Within HSE06, U$_{2}$PmCs$_{3}$S$_{6}$ (space group C2/m) (remark: 4f levels left out) is found to have a theoretical smallest direct band-gap energy E$_{g}$,dir of 0.55 eV.

Within r²SCAN + spin-orbit coupling, p-type carriers in dicopper tin trisulfide (space group Cmc2$_{1}$) (remark: The undoped crystal's own electrons and holes change the coefficient by 10 μV/K or more up to 10¹⁹ per cm³ at 300 K, up to 10²⁰ at 600 K and up to 10²⁰ at 900 K, and the second set's often at heavier doping and lower temperature too. Those values, of which some even have their sign reversed, hang on the gap, and on giving electrons and holes the same relaxation time. r2SCAN usually makes a gap too narrow. HSE06 gives these bands a gap of 0.70 eV) is found to have a maximum S²σ/τ at 300 K for abs(S) ≥ 100 μV/K of 12 ×10¹⁰ W/(m K² s).

Within r²SCAN+D3(BJ)-ATM, IrNbZr$_{2}$ (space group Ama2) (lattice fixed to that of Ta$_{2}$NbIr) is found to have a DOS within ~0.2 eV of E$_{F}$ of 0.803 states/eV per atom.

Within r2SCAN, GaCaN (space group P4/nmm) is found to have an interband imaginary permittivity ε″ at 3 eV of 4.3 and an interband imaginary permittivity ε″ at 5 eV of 7.6.

Within r2SCAN, AlInO$_{3}$ (space group R3c) (under biaxial strain of -1% in the (0001) plane) is found to have a volume per atom of 10.0 Å³ per atom.

nitronium nitrate (nitrogen(V) oxide) (space group P6$_{3}$/mmc) was studied in r²SCAN+rVV10, where its mean Bader atomic volume of nitrogen equals 5.7 Å3 and its mean Bader atomic volume of oxygen equals 13.5 Å3.

Ca4ZnSn2 (space group R-3m) was studied in r2SCAN, where its incompressibility equals 35 GPa.

Nb3Mo2Ru (space group Cmmm) was studied in PET-OMAD-S (machine-learned potential), where its minimum optical phonon frequency ω$_{min}$ at the Γ point (imaginary modes negative) equals 128.6 cm^-1.